Simulation summary

Compound  Space group  Method  Result
Ba3Ho2Cu2PtO10  C2/m  r²SCAN  rms displacement at 298 K (Ba, a) 0.074 Å; rms displacement at 298 K (Ba, b) 0.080 Å; rms displacement at 298 K (Ba, c) 0.099 Å; rms displacement at 298 K (Ho, a) 0.065 Å; rms displacement at 298 K (Ho, b) 0.064 Å; rms displacement at 298 K (Ho, c) 0.064 Å
CrErTeO6  P-31c  r2SCAN+U  rms displacement at 298 K (O, c) 0.077 Å; rms displacement at 298 K (O, perpendicular to c) 0.072 Å
MgCa5S6  C2/m  r²SCAN  rms displacement at 298 K (Ca, a) 0.089 Å; rms displacement at 298 K (Ca, b) 0.088 Å; rms displacement at 298 K (Ca, c) 0.089 Å; rms displacement at 298 K (Mg, a) 0.113 Å; rms displacement at 298 K (Mg, b) 0.115 Å; rms displacement at 298 K (Mg, c) 0.114 Å
Zn3TeS2  Cc  r²SCAN  rms displacement at 298 K (S, a) 0.093 Å; rms displacement at 298 K (S, b) 0.092 Å; rms displacement at 298 K (S, c) 0.094 Å
orthorhombic perovskite ScYO3  -  r²SCAN  rms displacement at 298 K (Y, a) 0.063 Å; rms displacement at 298 K (Y, b) 0.082 Å; rms displacement at 298 K (Y, c) 0.071 Å; rms displacement at 298 K (Sc, a) 0.061 Å; rms displacement at 298 K (Sc, b) 0.063 Å; rms displacement at 298 K (Sc, c) 0.063 Å
CoHoSi2  Cmcm  r²SCAN  rms displacement at 298 K (Ho, a) 0.071 Å; rms displacement at 298 K (Ho, b) 0.073 Å; rms displacement at 298 K (Ho, c) 0.072 Å; rms displacement at 298 K (Co, a) 0.079 Å; rms displacement at 298 K (Co, b) 0.073 Å; rms displacement at 298 K (Co, c) 0.076 Å
Sn2Ni2NbSc  R3m  r²SCAN  rms displacement at 298 K (Sn, c) 0.066 Å; rms displacement at 298 K (Sn, perpendicular to c) 0.065 Å
BeB2C2  Pmmn  r²SCAN  rms displacement at 298 K (Be, a) 0.080 Å; rms displacement at 298 K (Be, b) 0.069 Å; rms displacement at 298 K (Be, c) 0.080 Å; rms displacement at 298 K (B, a) 0.052 Å; rms displacement at 298 K (B, b) 0.072 Å; rms displacement at 298 K (B, c) 0.052 Å
Rh2O3(II)-type Fe2O3  -  r2SCAN+U  rms displacement at 298 K (Fe, a) 0.067 Å; rms displacement at 298 K (Fe, b) 0.063 Å; rms displacement at 298 K (Fe, c) 0.064 Å; rms displacement at 298 K (O, a) 0.070 Å; rms displacement at 298 K (O, b) 0.067 Å; rms displacement at 298 K (O, c) 0.071 Å
SrSO3  P21/m  r²SCAN  rms displacement at 298 K (O, a) 0.101 Å; rms displacement at 298 K (O, b) 0.105 Å; rms displacement at 298 K (O, c) 0.115 Å
MnSr2N3  Cmce  r²SCAN  rms displacement at 298 K (N, a) 0.096 Å; rms displacement at 298 K (N, b) 0.097 Å; rms displacement at 298 K (N, c) 0.084 Å
AuCs3Ge4  Pmmn  r²SCAN  rms displacement at 298 K (Ge, a) 0.168 Å; rms displacement at 298 K (Ge, b) 0.164 Å; rms displacement at 298 K (Ge, c) 0.121 Å